crystal & space group & case & method & remark & result \\
\hline
h-gallium telluride & - & oxygen atom occupying a tellurium lattice site (O_Te), in the growth that favours it most & r2SCAN+rVV10 with HSE06 band edges & - & defect formation energy with E_F halfway between the VBM and CBM 1.41 eV \\
Pd2PtCu5 & I4/mmm & - & r2SCAN meta-GGA & - & Pd 4d projected DOS at the Fermi level (states/eV per Pd atom) 0.41; Pt 5d projected DOS at the Fermi level (states/eV per Pt atom) 0.23; Cu 3d projected DOS at the Fermi level (states/eV per Cu atom) 0.14 \\
Y8SbP3Te4 & No. 166 & - & r2SCAN+rVV10 & - & reflectance at a wavelength of 450 nm 29 %; reflectance at a wavelength of 550 nm 28 %; reflectance at a wavelength of 633 nm 27 %; reflectance at a wavelength of 650 nm 26 % \\
β-Ga2O3 & C2/m & C on O's site next to Ge on Ga's site & PBE0 & - & E(+/0) - E_VBM 3.45 eV; acceptor ionization energy (0/-) 3.81 eV \\
Sr3WO6 (tristrontium tungstate) & No. 14 & fluorine atom occupying an oxygen lattice site (F_O), site 4e at 0.27 0.74 0.44, in the growth that favours it most & r2SCAN with HSE06 band edges & further charges may be stable & defect formation energy with E_F halfway between the VBM and CBM -0.61 eV \\
MgZn3Ga & No. 11 & - & r2SCAN meta-GGA & - & single-crystal elastic constant C44 30.2 GPa; single-crystal elastic constant C66 31.6 GPa; single-crystal elastic constant C15 -13.5 GPa; single-crystal elastic constant C35 -14.3 GPa \\
film of ScPt3(110) on LiO(11-20), lattice match 2 & - & - & r2SCAN+rVV10 & - & smallest cross-interface atomic separation 1.90 Å; interfacial dipole -0.394 eV \\
Hg2As3Br & C2/c & at 600 K & r2SCAN+rVV10 & - & median group velocity v_g of the heat carriers in the direction of maximum thermal conductivity 1.1 km/s; κ-weighted median phonon lifetime for transport along the most conductive direction 3.2 ps \\
MoOCl3 (molybdenum oxytrichloride) & No. 14 & - & r2SCAN+U+rVV10 & - & Mo root mean square displacement (1D RMSD) at 0 K 0.044 Å; O root mean square displacement (1D RMSD) at 0 K 0.077 Å; Cl root mean square displacement (1D RMSD) at 0 K 0.062 Å \\
Y5PS5 & No. 12 & - & r2SCAN meta-GGA & metallic, and in good metals electrons carry most of the heat & B/G 1.57; longitudinal elastic wave velocity (v_l) 5.98 km/s; transverse elastic wave velocity v_t 3.51 km/s; mean sound velocity v_m 3.89 km/s; θ_D 405 K; amorphous limit of the lattice thermal conductivity 0.89 W m-1 K-1 \\
Pb3Sn2Se4Te & No. 160 & - & GGA-PBEsol & without LO-TO splitting & top zone-centre optical mode 150 1/cm \\
PtTiGeSi & No. 31 & - & GGA-PBEsol & - & lowest optical-branch frequency at the BZ center (negative for an imaginary mode) 85.04 1/cm; e-ph coupling constant 0.281; mean free path of electrons at room temperature 5.369 nm \\
GdSbO4 & No. 88 & - & MACE-MPA-0+D3(BJ) (machine-learned potential) & - & lowest optical-branch frequency at the BZ center (negative for an imaginary mode) 73.15 1/cm \\
V2GaC & P63/mmc & -1% uniaxial strain along [1-100] & HSE06 hybrid DFT & - & N(E) within ~0.2 eV of E_F 0.434 states/eV per atom \\
Ti5Rh4Ga & No. 123 & - & r2SCAN meta-GGA & - & 3d-projected electron count per Ti site in the occupied bands 2.8; occupied Ti 3d band center relative to the Fermi level -2.52 eV; 4d-projected electron count per Rh site in the occupied bands 8.3; occupied Rh 4d band center relative to the Fermi level -3.51 eV; 4s-projected electron count per Ga site in the occupied bands 1.2; occupied Ga 4s band center relative to the Fermi level -7.38 eV \\
L12 Pt3Al(111) & - & outermost layer Pt3Al, subsurface Pt3Al & r2SCAN meta-GGA & - & Al surface-atom displacement along the outward normal, referenced to the slab center -0.08 Å; Pt surface-atom displacement along the outward normal, referenced to the slab center -0.02 Å \\
Fr3Ni2F7 & No. 139 & - & HSE06 hybrid DFT & - & computed band-gap energy 5.90 eV \\
TaW3 & No. 63 & - & r2SCAN meta-GGA & - & interband part of Im ε(ω) at a photon energy of 3 eV 19; interband part of Im ε(ω) at a photon energy of 5 eV 19 \\
AlCdInO4 & No. 160 & - & GGA-PBEsol & - & computed band-gap energy 1.03 eV \\
Nb on a GaP(100) substrate & - & - & r2SCAN with HSE06 band edges & this method failed a lab check: a barrier's change between two contacts on one III–V crystal; this method failed a lab check: a barrier's change between two nitrides or other such compounds on Si or Ge & E_c − E_F at the interface 1.08 eV; E_F − E_v at the interface 1.16 eV \\
Li2C2O4 (lithium oxalate) & No. 14 & - & r2SCAN meta-GGA & - & static k value 8.8 \\
MgCd3Te4 & No. 156 & - & r2SCAN meta-GGA & - & volume 34.9 Å3/atom \\
Ni5ZnTe & No. 123 & - & r2SCAN meta-GGA & - & nearest-neighbour Ni–Ni distance 2.48 Å; closest Ni–Zn contact distance 2.48 Å; closest Ni–Te contact distance 2.53 Å \\
Rb3Zn2NiF9 & P-3m1 & - & r2SCAN+U & - & effective mass of electrons 7.30 m0 \\